Computed values

Calculations on P on Ge's site in zinc-blende GeSi in F-43m (in the growth that favours it most) with r2SCAN with HSE06 band edges (remark: further charges may be stable) yield a formation energy with Fermi level in mid gap of 0.61 eV.
Calculations on monoclinic ScInCS in P2/m (uniaxially strained by +1.5% along [001]) with r²SCAN yield a density of states within about 0.2 eV of the Fermi level of 0.121 states/eV per atom, an energy relative to the unstrained cell of 1.950 meV/atom and a uniaxial stress, positive in tension of 2.509 GPa.